DFT results

Within r2SCAN, GaTa4Si in P4/mcc, tetragonal is found to have a magnitude of the Ga quadrupole coupling constant of 28.2 MHz, a maximum gallium nuclear quadrupole resonance (NQR) frequency of 14.1 MHz, a main component Vzz of the EFG tensor at Si of 4.21 ×10²¹ V/m² and a ηQ(Si) of 0.00.

Pt4Ca2GeSi3 in P-4m2, tetragonal was studied in r2SCAN, where its magnitude of the Ge quadrupole coupling constant equals 36.9 MHz and its maximum germanium nuclear quadrupole resonance (NQR) frequency equals 6.15 MHz.

Within r2SCAN, Mn3V2Ti in P4/mmm, tetragonal is found to have a magnitude of the V quadrupole coupling constant of 0.312 MHz and a maximum vanadium nuclear quadrupole resonance (NQR) frequency of 0.067 MHz.

Within r2SCAN, In2Pd5Sb in I4/mmm, tetragonal is found to have a magnitude of the Sb quadrupole coupling constant of 75.0 MHz and a maximum antimony nuclear quadrupole resonance (NQR) frequency of 22.5 MHz.

Within r2SCAN, Fe2YGeC in Cmcm, orthorhombic is found to have a magnitude of the Ge quadrupole coupling constant of 22.3 MHz, a maximum germanium nuclear quadrupole resonance (NQR) frequency of 3.49 MHz, a main component Vzz of the EFG tensor at C of -2.37 ×10²¹ V/m² and a ηQ(C) of 0.23.

Within r²SCAN+rVV10, ZrHSeBr in R3m is found to have a magnitude of the Br quadrupole coupling constant of 51.1 MHz and a maximum bromine nuclear quadrupole resonance (NQR) frequency of 25.5 MHz.

Within r²SCAN+rVV10, BiLiP2Se6 in R-3, rhombohedral is found to have a magnitude of the Bi quadrupole coupling constant of 26.3 MHz and a maximum bismuth nuclear quadrupole resonance (NQR) frequency of 4.39 MHz.

InBaCsF6 in Imma, orthorhombic was studied in r2SCAN, where its magnitude of the Ba quadrupole coupling constant equals 69.3 MHz, its maximum barium nuclear quadrupole resonance (NQR) frequency equals 37.6 MHz, its main component Vzz of the EFG tensor at In equals 13.9 ×10²¹ V/m², its ηQ(In) equals 0.08, its magnitude of the In quadrupole coupling constant equals 260 MHz and its maximum indium nuclear quadrupole resonance (NQR) frequency equals 43.3 MHz.

In2LaBa in P4/mmm, tetragonal was studied in r2SCAN, where its magnitude of the La quadrupole coupling constant equals 48.4 MHz, its maximum lanthanum nuclear quadrupole resonance (NQR) frequency equals 10.4 MHz, its main component Vzz of the EFG tensor at In equals 2.25 ×10²¹ V/m², its ηQ(In) equals 0.00, its magnitude of the In quadrupole coupling constant equals 41.9 MHz and its maximum indium nuclear quadrupole resonance (NQR) frequency equals 6.99 MHz.

Within r2SCAN, AuTiHf2 in P4/mmm, tetragonal is found to have a magnitude of the Ti quadrupole coupling constant of 6.31 MHz and a maximum titanium nuclear quadrupole resonance (NQR) frequency of 1.35 MHz.

BiCoLa4Sb in Cmcm, orthorhombic was studied in r²SCAN+rVV10, where its magnitude of the Bi quadrupole coupling constant equals 50.5 MHz, its maximum bismuth nuclear quadrupole resonance (NQR) frequency equals 8.41 MHz, its main component Vzz of the EFG tensor at Sb equals -2.82 ×10²¹ V/m², its ηQ(Sb) equals 0.11, its magnitude of the Sb quadrupole coupling constant equals 37.0 MHz and its maximum antimony nuclear quadrupole resonance (NQR) frequency equals 11.1 MHz.

Within r2SCAN, La2ScAu4Al3 in P-4m2 is found to have a magnitude of the Sc quadrupole coupling constant of 21.8 MHz and a maximum scandium nuclear quadrupole resonance (NQR) frequency of 4.68 MHz.